{"formula": "KScPb2O6", "sg": "Amm2, no. 38", "xc": "MACE-MPA-0 (machine-learned potential)", "volume of the unit cell (20 atoms) [Å³]": 316.5}
{"formula": "TaVN2", "sg": "Imm2, no. 44", "xc": "r2SCAN", "unit cell volume [Å³]": 155.6, "number of formula units Z": 4}